DFT results

r²SCAN+rVV10 gives DySI [Pmmn, no. 59] a hole mass (along c) of 0.77 m_e, a hole mass (along a) of 0.88 m_e and a hole mass (along b) of 1.3 m_e.

GW (G0W0@r²SCAN) predicts that K2AlH5 [P4/mmm] has a calculated smallest direct gap of 5.242 eV.

MACE-MPA-0 (machine-learned potential) gives Ba₃TaS₆ [C2/m, no. 12] (remark: without LO-TO splitting) a top optical phonon of 368 cm⁻¹.

r²SCAN with HSE06 band edges gives an Y dopant on a Sr site (Y_Sr) in strontium aluminum fluoride [P2₁/c, no. 14] (site 4e at 0.26 0.72 0.54) a unpaired electrons (charge +1) of 0.00, a unpaired electrons (charge 0) of 1 and a unpaired electrons (charge -1) of 0.00.

r²SCAN+rVV10 gives amorphous Si73Al17Ge10 oxide (remark: a learned potential made the glass; the cells have voids) a harmonic heat capacity (500 K) of 0.918 J/(g K) and a harmonic heat capacity (600 K) of 0.977 J/(g K).

r²SCAN+U predicts that the (201) surface plane of bonaccordite (Ni₂FeO₂(BO₃)) (outermost layer a half-occupied layer of Ni, subsurface 5 O) has a surface energy of 1.16 J/m².

r²SCAN+rVV10 with HSE06 band edges predicts that Amm2 BaTiO3(100) on P21/c Ba2TiO4(001) has a valence offset (film less substrate) of -0.107 eV and a conduction offset (film less substrate) of -2.36 eV.

r2SCAN meta-GGA predicts that La₇RuPt₄ [Cm, no. 8] has an elastic constant (C44) of 6.7 GPa, an elastic constant (C55) of 16.3 GPa, an elastic constant (C66) of 24.5 GPa, an elastic constant (C15) of 1.6 GPa, an elastic constant (C25) of 3.1 GPa and an elastic constant (C35) of 4.5 GPa.